Computed values

With r2SCAN, we obtain for Ca2TiIr3 (P63/mmc) a mean atomic volume of 18 Å³ per atom. With r2SCAN, we obtain for O_{i}^{0} in K2H2FeOF5 (C2/c) (44-atom supercell) a net spin magnetic moment per cell of 20 Bohr magnetons and a maximum local spin moment of 4.140 Bohr magnetons. Calculations on CsKCdSiTe4 (C2/c) with HSE06 yield a calculated band gap of 1.7 eV. Calculations on Ag2Nb4O11 (R3c) with r2SCAN yield a total (electronic + ionic) dielectric constant of 64. Calculations on KMgBi (P4/nmm) with r2SCAN yield a total magnetic moment per atom of 0.0 μB/atom. Calculations on electrons as charge carriers in Cu2CdSnSe3S (Cm) with r2SCAN+SOC (remark: The undoped crystal's own electrons and holes change the coefficient by 10 μV/K or more up to 10¹⁸ per cm³ at 300 K, up to 10¹⁹ at 600 K and up to 10¹⁹ at 900 K, and the second set's often at heavier doping and lower temperature too. Those values hang on the gap, and on giving electrons and holes the same relaxation time. r2SCAN usually makes a gap too narrow. HSE06 gives these bands a gap of 0.71 eV) yield a maximum PF/τ at 300 K with a Seebeck coefficient of at least 100 μV/K in magnitude of 0.64 ×10¹⁰ W/(m K² s). Calculations on MgHf5Zn6 (Immm) with r2SCAN yield an electronic DOS at the Fermi energy of 0.52 per eV per atom. With r2SCAN, we obtain for HfCoPdZn (F-43m) a largest magnetic moment from the spin density integrated over an atomic sphere of 1.51 Bohr magnetons. Calculations on HfNiSi (P4/nmm) with N12 yield a lowest ω_opt(Γ) (< 0 if imaginary) of 110.3 cm⁻¹. Calculations on Pr_{As} in orpiment (arsenic trisulfide) (4e Wyckoff site, (x, y, z) = (0.1, 0.31, 0.23)) with r2SCAN+rVV10 with HSE06 band edges (remark: further charges may be stable) yield a zero-phonon line for hole capture in charge state -1 of 2.27 eV, an E_rel (h⁺ capture at q = -1) of 0.55 eV, an avg. phonon energy (h⁺ capture at q = -1) of 22 meV, a lower limit of the Huang-Rhys parameter for hole capture at q = -1 of 25.6, a ΔEb (classical, nonradiative hole capture, q = -1) of 1.34 eV and an emission maximum assuming radiative hole capture by a center of charge -1 of 1.72 eV. With PBEsol, we obtain for Zn3IrSn8 (Pm-3m) a formation enthalpy of 0.0 eV atom⁻¹. Calculations on ZrRuIrGa (F-43m) with r2SCAN yield an imaginary dielectric function ε2 (interband only) at 0.5 eV of 13, an imaginary dielectric function ε2 (interband only) at 0.75 eV of 17, an imaginary dielectric function ε2 (interband only) at 1 eV of 19, an imaginary dielectric function ε2 (interband only) at 1.25 eV of 24, an imaginary dielectric function ε2 (interband only) at 1.5 eV of 25 and an imaginary dielectric function ε2 (interband only) at 2 eV of 28. With r2SCAN, we obtain for RhPdGa (I4mm) a hyperbolic bandwidth of 0.00 eV and an interband ε2 averaged over 800–2500 nm of 32. With r2SCAN+rVV10 with HSE06 band edges, we obtain for Va_{Hf} in hafnium tetraiodide (C2/c) (growth conditions giving the lowest defect formation energy) a defect formation energy at mid-gap of 5.06 eV. Calculations on TaMnNi2 (I4/mmm) with r2SCAN-L yield a mean atomic volume of 13 Å³ per atom. Calculations on Au6In2Sn (C2/m) with HSE06 yield a calculated band gap of 0.0 eV.